We ran r2SCAN shifted to the HSE06 gap on ZnS2 [Pa-3] and found that its n(0) is 2.63, its ε_inf is 6.94, its optical constant n at 589 nm is 2.79, its E_onset (direct absorption, α = 1/μm) is 3.15 eV, its theoretical absorption onset relative to the band gap is 0.65 eV and its E_onset (direct absorption, α = 10/μm) is 3.42 eV. When CaPbSO6 [P312] is calculated with vdW-DF2, the lowest zone-centre optic mode frequency (negative when imaginary) is 52.83 cm^-1. When SrF2 [P-62m] is calculated with DFT (r2SCAN), the mean net atomic charge of Sr from Bader analysis is 1.71 e and the mean net atomic charge of F from Bader analysis is -0.86 e. When alpha-Zn3V2O8 is calculated with Boltzmann equation in r2SCAN, the wave-like tunneling fraction of the lattice thermal conductivity at 300 K from the Boltzmann transport equation with r2SCAN is 17.00 %, the ratio of maximum to minimum directional lattice thermal conductivity at 300 K from the Boltzmann transport equation with the r2SCAN functional is 1.26, the lattice contribution to the thermal conductivity along the least conducting axis at 300 K, calculated by solving the BTE with the r²SCAN functional is 3.03 W/m·K, the mean relative spectral width of the phonon modes at 300 K from Boltzmann transport theory at the r²SCAN level is 3.90 % and the orientation-averaged phonon thermal conductivity at 300 K from r²SCAN Boltzmann transport calculations is 3.30 W/m·K.